Calculated properties

DFT (r2SCAN) run on double perovskite NaPr2IrO6 finished: net magnetic moment excluding 4f moments = 0.00 μB per formula unit
DFT (r2SCAN) run on orthorhombic Tm3Fe4Ge4 (space group Immm) finished: net magnetic moment excluding 4f moments = 0.00 μB per formula unit
DFT (r2SCAN) run on tetragonal DyMn2Si2 (space group I4/mmm) finished: net magnetic moment excluding 4f moments = 0.00 μB per formula unit
DFT (r2SCAN) run on hexagonal Tb12Os5C15 (space group P-62m) finished: net magnetic moment excluding 4f moments = 1.36 μB per formula unit, magnetization μ₀M without 4f moments = 0.031 T, percentage spin polarisation at EF without 4f moments = 7
r²SCAN+U run on Nd2MgFeO6 (space group P21/c) finished: net magnetic moment excluding 4f moments = 0.00 μB per formula unit
r²SCAN+U run on Nd2CoPtO6 (space group P21/c) finished: net magnetic moment excluding 4f moments = 0.00 μB per formula unit